First-principles data

- Sr2ZnAl3 in Pmm2, #25: DFT-r2SCAN Sr 4d contribution to N(E_F) in states per eV per Sr atom 0.50, Zn 3d contribution to N(E_F) in states per eV per Zn atom 0.009, Al 3p contribution to N(E_F) in states per eV per Al atom 0.48
- Ca8Pd2Au in Cm, #8: DFT-r2SCAN Ca 3d contribution to N(E_F) in states per eV per Ca atom 0.49, Pd 4d contribution to N(E_F) in states per eV per Pd atom 0.072, Au 5d contribution to N(E_F) in states per eV per Au atom 0.034
- ScPtSi3 in Cmmm, #65: DFT-r2SCAN Sc 3d contribution to N(E_F) in states per eV per Sc atom 0.52, Pt 5d contribution to N(E_F) in states per eV per Pt atom 0.10, Si 3p contribution to N(E_F) in states per eV per Si atom 0.14
- La2Pd5Pt5 in Pmmm, #47: DFT-r2SCAN La 5d contribution to N(E_F) in states per eV per La atom 0.19, La 4f contribution to N(E_F) in states per eV per La atom 0.037, Pd 4d contribution to N(E_F) in states per eV per Pd atom 0.66, Pt 5d contribution to N(E_F) in states per eV per Pt atom 0.82
- Ca2Pt2In in Immm: DFT-r2SCAN Ca 3d contribution to N(E_F) in states per eV per Ca atom 0.24, Pt 5d contribution to N(E_F) in states per eV per Pt atom 0.20, In 5s contribution to N(E_F) in states per eV per In atom 0.054, In 5p contribution to N(E_F) in states per eV per In atom 0.77
- Sr3TiRuO7 in I4mm, #107: DFT-r2SCAN Sr 4d contribution to N(E_F) in states per eV per Sr atom 0.015, Ti 3d contribution to N(E_F) in states per eV per Ti atom 0.029, Ru 4d contribution to N(E_F) in states per eV per Ru atom 0.86, O 2p contribution to N(E_F) in states per eV per O atom 0.053
- Y2NiPt in Pmn21: DFT-r2SCAN Y 4d contribution to N(E_F) in states per eV per Y atom 0.79, Ni 3d contribution to N(E_F) in states per eV per Ni atom 0.30, Pt 5d contribution to N(E_F) in states per eV per Pt atom 0.12
- ScCu5Zn7 in Imm2, #44: DFT-r2SCAN Sc 3d contribution to N(E_F) in states per eV per Sc atom 1.65, Cu 3d contribution to N(E_F) in states per eV per Cu atom 0.10, Zn 3d contribution to N(E_F) in states per eV per Zn atom 0.009
- Ca2Rh5GaB2 in P4/mbm: DFT-r2SCAN Ca 3d contribution to N(E_F) in states per eV per Ca atom 0.10, Rh 4d contribution to N(E_F) in states per eV per Rh atom 0.33, Ga 4s contribution to N(E_F) in states per eV per Ga atom 0.010, Ga 4p contribution to N(E_F) in states per eV per Ga atom 0.24, B 2p contribution to N(E_F) in states per eV per B atom 0.16
- NdPt2Si2 in P4/nmm, #129: DFT-r2SCAN Nd 5d contribution to N(E_F) in states per eV per Nd atom 0.70, Pt 5d contribution to N(E_F) in states per eV per Pt atom 0.32, Si 3p contribution to N(E_F) in states per eV per Si atom 0.34
- CaNb4Se8 in C2/m, #12: DFT-r2SCAN Ca 3d contribution to N(E_F) in states per eV per Ca atom 0.011, Nb 4d contribution to N(E_F) in states per eV per Nb atom 0.14, Se 4p contribution to N(E_F) in states per eV per Se atom 0.020
- Zr2RhZn in P4/mmm, #123: DFT-r2SCAN Zr 4d contribution to N(E_F) in states per eV per Zr atom 0.77, Rh 4d contribution to N(E_F) in states per eV per Rh atom 0.54, Zn 3d contribution to N(E_F) in states per eV per Zn atom 0.012
- Zr6GeP2 in P-62m: DFT-r2SCAN Zr 4d contribution to N(E_F) in states per eV per Zr atom 0.34, Ge 4s contribution to N(E_F) in states per eV per Ge atom 0.006, Ge 4p contribution to N(E_F) in states per eV per Ge atom 0.042, P 3p contribution to N(E_F) in states per eV per P atom 0.042
- Cu5Al2Si in Pbam: DFT-r2SCAN Cu 3d contribution to N(E_F) in states per eV per Cu atom 0.091, Al 3p contribution to N(E_F) in states per eV per Al atom 0.33, Si 3p contribution to N(E_F) in states per eV per Si atom 0.30
- YNiAl in Pbcm, #57: DFT-r2SCAN Y 4d contribution to N(E_F) in states per eV per Y atom 0.83, Ni 3d contribution to N(E_F) in states per eV per Ni atom 0.43, Al 3p contribution to N(E_F) in states per eV per Al atom 0.46
- Ni6ZnB3 in Cmc2_1, #36: DFT-r2SCAN Ni 3d contribution to N(E_F) in states per eV per Ni atom 0.41, Zn 3d contribution to N(E_F) in states per eV per Zn atom 0.012, B 2p contribution to N(E_F) in states per eV per B atom 0.24
- CaLa4Y4 in P-1, #2: DFT-r2SCAN Ca 3d contribution to N(E_F) in states per eV per Ca atom 0.44, La 5d contribution to N(E_F) in states per eV per La atom 0.84, La 4f contribution to N(E_F) in states per eV per La atom 0.085, Y 4d contribution to N(E_F) in states per eV per Y atom 0.90
- TaNbMn2 in Fm-3m, #225: DFT-r2SCAN Ta 5d contribution to N(E_F) in states per eV per Ta atom 0.16, Nb 4d contribution to N(E_F) in states per eV per Nb atom 0.20, Mn 3d contribution to N(E_F) in states per eV per Mn atom 0.28
- Pa2PuS6 in C2/m: r²SCAN+rVV10 Pa 6d contribution to N(E_F) in states per eV per Pa atom 0.046, Pa 5f contribution to N(E_F) in states per eV per Pa atom 2.81, Pu 6d contribution to N(E_F) in states per eV per Pu atom 0.060, Pu 5f contribution to N(E_F) in states per eV per Pu atom 0.21, S 3p contribution to N(E_F) in states per eV per S atom 0.017
- Sr2Pd4PtSn3 in P-4m2: DFT-r2SCAN Sr 4d contribution to N(E_F) in states per eV per Sr atom 0.40, Pd 4d contribution to N(E_F) in states per eV per Pd atom 0.31, Pt 5d contribution to N(E_F) in states per eV per Pt atom 0.52, Sn 5s contribution to N(E_F) in states per eV per Sn atom 0.058, Sn 5p contribution to N(E_F) in states per eV per Sn atom 0.63
- Pd2CuGa in I4/mmm, #139: DFT-r2SCAN Pd 4d contribution to N(E_F) in states per eV per Pd atom 0.14, Cu 3d contribution to N(E_F) in states per eV per Cu atom 0.11, Ga 4s contribution to N(E_F) in states per eV per Ga atom 0.057, Ga 4p contribution to N(E_F) in states per eV per Ga atom 0.32
- tau-boride Ti2Co21B6: DFT-r2SCAN Ti 3d contribution to N(E_F) in states per eV per Ti atom 0.41, Co 3d contribution to N(E_F) in states per eV per Co atom 0.90, B 2p contribution to N(E_F) in states per eV per B atom 0.20
- Ag3Mg4F12 in Im-3, #204: DFT-r2SCAN Ag 4d contribution to N(E_F) in states per eV per Ag atom 3.58, F 2p contribution to N(E_F) in states per eV per F atom 0.36
- CoRh2Se4 in C2/m, #12: DFT-r2SCAN Co 3d contribution to N(E_F) in states per eV per Co atom 0.047, Rh 4d contribution to N(E_F) in states per eV per Rh atom 0.016, Se 4p contribution to N(E_F) in states per eV per Se atom 0.013
- AgAuTe2 in P4/mmm, #123: DFT-r2SCAN Ag 4d contribution to N(E_F) in states per eV per Ag atom 0.16, Au 5d contribution to N(E_F) in states per eV per Au atom 0.17, Te 5s contribution to N(E_F) in states per eV per Te atom 0.014, Te 5p contribution to N(E_F) in states per eV per Te atom 0.71
- Ti3NbC in C2/m, #12: DFT-r2SCAN Ti 3d contribution to N(E_F) in states per eV per Ti atom 0.90, Nb 4d contribution to N(E_F) in states per eV per Nb atom 0.86, C 2p contribution to N(E_F) in states per eV per C atom 0.072
- Sr3Au4 in Immm, #71: DFT-r2SCAN Sr 4d contribution to N(E_F) in states per eV per Sr atom 0.48, Au 5d contribution to N(E_F) in states per eV per Au atom 0.037
- IrPdCuSn in F-43m, #216: DFT-r2SCAN Ir 5d contribution to N(E_F) in states per eV per Ir atom 0.68, Pd 4d contribution to N(E_F) in states per eV per Pd atom 0.34, Cu 3d contribution to N(E_F) in states per eV per Cu atom 0.13, Sn 5s contribution to N(E_F) in states per eV per Sn atom 0.045, Sn 5p contribution to N(E_F) in states per eV per Sn atom 0.32
- Cu3Au8 in C2/m, #12: DFT-r2SCAN Cu 3d contribution to N(E_F) in states per eV per Cu atom 0.11, Au 5d contribution to N(E_F) in states per eV per Au atom 0.083
- GdYbCd2 in Fm-3m, #225: DFT-r2SCAN Gd 5d contribution to N(E_F) in states per eV per Gd atom 0.85, Gd 4f contribution to N(E_F) in states per eV per Gd atom 0.038, Yb 5d contribution to N(E_F) in states per eV per Yb atom 0.49, Yb 4f contribution to N(E_F) in states per eV per Yb atom 1.12, Cd 4d contribution to N(E_F) in states per eV per Cd atom 0.009
- Ca2AuZn5 in Cmcm, #63: DFT-r2SCAN Ca 3d contribution to N(E_F) in states per eV per Ca atom 0.59, Au 5d contribution to N(E_F) in states per eV per Au atom 0.047, Zn 3d contribution to N(E_F) in states per eV per Zn atom 0.006
- ScHf2Zn2 in Cmcm, #63: DFT-r2SCAN Sc 3d contribution to N(E_F) in states per eV per Sc atom 0.90, Hf 5d contribution to N(E_F) in states per eV per Hf atom 0.70, Zn 3d contribution to N(E_F) in states per eV per Zn atom 0.013